Calculated properties

Formula, Space group, Method, Result
BaCaMg2Ni, P4/mmm, DFT (r2SCAN), EFG Vzz (Ni) 5.12 ×10²¹ V/m²; quadrupole asymmetry parameter for nickel 0.00; abs(CQ) for Ni 20.0 MHz; highest nuclear quadrupole resonance frequency of nickel 10.0 MHz
Cl6Ge2Zn, C2/c, r²SCAN+rVV10, EFG Vzz (Zn) -1.21 ×10²¹ V/m²; quadrupole asymmetry parameter for zinc 0.93; abs(CQ) for Zn 3.57 MHz; highest nuclear quadrupole resonance frequency of zinc 0.955 MHz; EFG Vzz (Ge) -10.2 ×10²¹ V/m²; quadrupole asymmetry parameter for germanium 0.25
Rh2Pd2Pt3, C2/m, DFT (r2SCAN), EFG Vzz (Rh) -0.84 ×10²¹ V/m²; quadrupole asymmetry parameter for rhodium 0.69; quadrupole asymmetry parameter for palladium 0.99; abs(CQ) for Pd 8.69 MHz; highest nuclear quadrupole resonance frequency of palladium 2.30 MHz
Ag3S6Sc2Y, C2/m, DFT (r2SCAN), EFG Vzz (Y) 3.52 ×10²¹ V/m²; quadrupole asymmetry parameter for yttrium 0.37; EFG Vzz (Sc) -0.66 ×10²¹ V/m²; quadrupole asymmetry parameter for scandium 0.53; abs(CQ) for Sc 3.51 MHz; highest nuclear quadrupole resonance frequency of scandium 0.731 MHz
FePd6Pt2, P4_2/mnm, DFT (r2SCAN), EFG Vzz (Fe) 1.47 ×10²¹ V/m²; quadrupole asymmetry parameter for iron 0.12
Hf3Pd4In2, P-3m1, DFT (r2SCAN), EFG Vzz (In) -5.74 ×10²¹ V/m²; quadrupole asymmetry parameter for indium 0.00; abs(CQ) for In 107 MHz; highest nuclear quadrupole resonance frequency of indium 17.9 MHz
Ni2RuY4, C2/m, DFT (r2SCAN), EFG Vzz (Ni) 2.29 ×10²¹ V/m²; quadrupole asymmetry parameter for nickel 0.87; abs(CQ) for Ni 8.96 MHz; highest nuclear quadrupole resonance frequency of nickel 5.01 MHz; EFG Vzz (Ru) -7.91 ×10²¹ V/m²; quadrupole asymmetry parameter for ruthenium 0.82
Au12Si7Y2, P-3, DFT (r2SCAN), EFG Vzz (Y) -2.62 ×10²¹ V/m²; quadrupole asymmetry parameter for yttrium 0.00
BiF3N, C2/c, DFT (r2SCAN), EFG Vzz (Bi) -36.4 ×10²¹ V/m²; quadrupole asymmetry parameter for bismuth 0.22; abs(CQ) for Bi 371 MHz; highest nuclear quadrupole resonance frequency of bismuth 61.6 MHz
BiLa3Na4S8, R-3m, r²SCAN+rVV10, EFG Vzz (La) 4.68 ×10²¹ V/m²; quadrupole asymmetry parameter for lanthanum 0.11; abs(CQ) for La 23.3 MHz; highest nuclear quadrupole resonance frequency of lanthanum 4.99 MHz; EFG Vzz (Bi) -2.69 ×10²¹ V/m²; quadrupole asymmetry parameter for bismuth 0.00
NiO4Te, P2/m, r²SCAN+U+rVV10, EFG Vzz (Ni) 6.88 ×10²¹ V/m²; quadrupole asymmetry parameter for nickel 0.03; abs(CQ) for Ni 26.9 MHz; highest nuclear quadrupole resonance frequency of nickel 13.5 MHz; EFG Vzz (Te) -25.5 ×10²¹ V/m²; quadrupole asymmetry parameter for tellurium 0.48
MgCo4O8, C2/m, r²SCAN+U, EFG Vzz (Mg) 0.27 ×10²¹ V/m²; quadrupole asymmetry parameter for magnesium 0.36; abs(CQ) for Mg 1.28 MHz; highest nuclear quadrupole resonance frequency of magnesium 0.375 MHz